Simulation summary

[hybrid DFT (HSE06)] Al2HfO5 glass, ruthenium incorporated on the aluminum site, mean of the individual site values (remark: this method missed its lab check; a learned potential made the glass): vertical level above valence band (charge +1 to 0) = 3.86 eV, vertical level below conduction band (charge +1 to 0) = 1.87 eV, vertical level above valence band (charge 0 to +1) = 1.27 eV, vertical level below conduction band (charge 0 to +1) = 4.46 eV, vertical level above valence band (charge 0 to -1) = 4.76 eV, vertical level below conduction band (charge 0 to -1) = 0.97 eV
[hybrid DFT (HSE06)] amorphous LaAlO3, Si on O's site, mean over sites (remark: this method missed its lab check; a learned potential made the glass): vertical level above valence band (charge +1 to +2) = 2.12 eV, vertical level below conduction band (charge +1 to +2) = 3.14 eV, vertical level above valence band (charge 0 to +1) = 2.19 eV, vertical level below conduction band (charge 0 to +1) = 3.07 eV, vertical level above valence band (charge -1 to 0) = 2.68 eV, vertical level below conduction band (charge -1 to 0) = 2.59 eV
[hybrid DFT (HSE06)] Y2O3 glass, holes trapped by the film itself, mean of the individual site values (remark: this method missed its lab check; a learned potential made the glass): vertical level above valence band (charge +1 to 0) = 2.74 eV, vertical level below conduction band (charge +1 to 0) = 2.46 eV
[hybrid DFT (HSE06)] La2O3 glass, tin incorporated on the lanthanum site, mean of the individual site values (remark: this method missed its lab check; a learned potential made the glass; only 1 of 6 sites gave a value): vertical level above valence band (charge +1 to 0) = 4.45 eV, vertical level below conduction band (charge +1 to 0) = 0.36 eV
[hybrid DFT (HSE06)] amorphous Ta2O5, Yb on Ta's site, mean over sites (remark: this method missed its lab check; a learned potential made the glass; only 2 of 6 sites gave a value): vertical level above valence band (charge -2 to -3) = 5.78 eV, vertical level below conduction band (charge -2 to -3) = -0.92 eV
[hybrid DFT (HSE06)] Ga2O3 glass, molybdenum incorporated on the gallium site, mean of the individual site values (remark: this method missed its lab check; a learned potential made the glass; only 1 of 6 sites gave a value): vertical level above valence band (charge +1 to 0) = 4.54 eV, vertical level below conduction band (charge +1 to 0) = -0.68 eV
[hybrid DFT (HSE06)] amorphous Al3O3N, Ni on Al's site, mean over sites (remark: this method missed its lab check in oxides; a learned potential made the glass; only 2 of 6 sites gave a value): vertical level above valence band (charge +1 to 0) = 1.49 eV, vertical level below conduction band (charge +1 to 0) = 3.08 eV, vertical level above valence band (charge -1 to -2) = 5.02 eV, vertical level below conduction band (charge -1 to -2) = -0.59 eV
[hybrid DFT (HSE06)] InGaZnO4 glass, oxygen vacancy, mean of the individual site values (remark: this method missed its lab check; a learned potential made the glass; only 4 of 12 sites gave a value): vertical level above valence band (charge +1 to +2) = 1.65 eV, vertical level below conduction band (charge +1 to +2) = 1.09 eV
[hybrid DFT (HSE06)] In2O3 glass, aluminum incorporated on the indium site, mean of the individual site values (remark: this method missed its lab check; a learned potential made the glass; only 1 of 6 sites gave a value): vertical level above valence band (charge 0 to +1) = -0.15 eV, vertical level below conduction band (charge 0 to +1) = 2.36 eV
[hybrid DFT (HSE06)] amorphous TiO2, F on O's site, mean over sites (remark: this method missed its lab check; a learned potential made the glass): vertical level above valence band (charge 0 to +1) = 2.45 eV, vertical level below conduction band (charge 0 to +1) = 1.79 eV
[hybrid DFT (HSE06)] amorphous Al2SiO5, Nb on Al's site, mean over sites (remark: this method missed its lab check; a learned potential made the glass; HSE06 spreads holes too much in silica): vertical level above valence band (charge 0 to +1) = 2.30 eV, vertical level below conduction band (charge 0 to +1) = 3.44 eV, vertical level above valence band (charge -1 to 0) = 3.05 eV, vertical level below conduction band (charge -1 to 0) = 2.68 eV
[hybrid DFT (HSE06)] amorphous AlN, C on N's site, mean over sites (remark: this method missed its lab check in oxides; a learned potential made the glass; only 2 of 6 sites gave a value): vertical level above valence band (charge 0 to +1) = 0.10 eV, vertical level below conduction band (charge 0 to +1) = 3.41 eV
[hybrid DFT (HSE06)] Si2N2O glass, zirconium incorporated on the silicon site, mean of the individual site values (remark: this method missed its lab check in oxides; a learned potential made the glass; only 1 of 6 sites gave a value): vertical level above valence band (charge +1 to 0) = 1.22 eV, vertical level below conduction band (charge +1 to 0) = 3.56 eV
[hybrid DFT (HSE06)] Al2O3 glass, silver incorporated on the aluminum site, mean of the individual site values (remark: this method missed its lab check; a learned potential made the glass; only 1 of 6 sites gave a value): vertical level above valence band (charge +1 to 0) = 1.53 eV, vertical level below conduction band (charge +1 to 0) = 4.14 eV, vertical level above valence band (charge 0 to +1) = -0.34 eV, vertical level below conduction band (charge 0 to +1) = 6.02 eV
[hybrid DFT (HSE06)] HfO2 glass, boron incorporated on the hafnium site, mean of the individual site values (remark: this method missed its lab check; a learned potential made the glass; only 1 of 6 sites gave a value): vertical level above valence band (charge -1 to 0) = 0.04 eV, vertical level below conduction band (charge -1 to 0) = 5.60 eV
[hybrid DFT (HSE06)] Na2Si2O5 glass, vanadium incorporated on the silicon site, mean of the individual site values (remark: this method missed its lab check; a learned potential made the glass; HSE06 spreads holes too much in silica): vertical level above valence band (charge -2 to -1) = 3.10 eV, vertical level below conduction band (charge -2 to -1) = 2.11 eV
[hybrid DFT (HSE06)] amorphous Si3N4, Rh on Si's site, mean over sites (remark: this method missed its lab check in oxides; a learned potential made the glass): vertical level above valence band (charge +1 to 0) = 1.51 eV, vertical level below conduction band (charge +1 to 0) = 2.72 eV, vertical level above valence band (charge 0 to +1) = 0.13 eV, vertical level below conduction band (charge 0 to +1) = 4.12 eV, vertical level above valence band (charge 0 to -1) = 2.38 eV, vertical level below conduction band (charge 0 to -1) = 1.83 eV
[hybrid DFT (HSE06)] SnO2 glass, nitrogen incorporated on the oxygen site, mean of the individual site values (remark: this method missed its lab check; a learned potential made the glass; often inside a band): vertical level above valence band (charge 0 to -1) = 2.86 eV, vertical level below conduction band (charge 0 to -1) = -0.55 eV
[hybrid DFT (HSE06)] Zr2Al2O7 glass, cerium incorporated on the zirconium site, mean of the individual site values (remark: this method missed its lab check; a learned potential made the glass; only 2 of 6 sites gave a value): vertical level above valence band (charge +1 to 0) = 2.23 eV, vertical level below conduction band (charge +1 to 0) = 3.07 eV
[hybrid DFT (HSE06)] amorphous La2Si2O7, Ni on Si's site, mean over sites (remark: this method missed its lab check; a learned potential made the glass): vertical level above valence band (charge -2 to -1) = 0.77 eV, vertical level below conduction band (charge -2 to -1) = 5.06 eV, vertical level above valence band (charge -3 to -2) = 2.84 eV, vertical level below conduction band (charge -3 to -2) = 2.99 eV